Formula & Symmetry & System & Method & Thermoelectric power at 900 K and a carrier density of 1e+18 cm⁻³ [uV/K] & Thermoelectric power at 900 K and a carrier density of 1e+19 cm⁻³ [uV/K] & Thermoelectric power at 900 K and a carrier density of 1e+20 cm⁻³ [uV/K] & Thermoelectric power at 900 K and a carrier density of 1e+21 cm⁻³ [uV/K] \\
\hline
YAgOTe & P4/nmm & electrons & r2SCAN + SOC & -781 & -583 & -386 & -194 \\
LiGeBO$_{4}$ & I$\bar{4}$, tetragonal & p-type transport & r2SCAN + SOC & 915 & 717 & 518 & 320 \\
Cs$_{2}$SiP$_{2}$ & Ibam, orthorhombic & p-type transport & r2SCAN + SOC & 658 & 460 & 267 & 94 \\
hilgardite-1A (Ca$_{2}$B$_{5}$O$_{9}$Cl·H$_{2}$O) & - & p-type transport & r2SCAN + SOC & 795 & 596 & 398 & 195 \\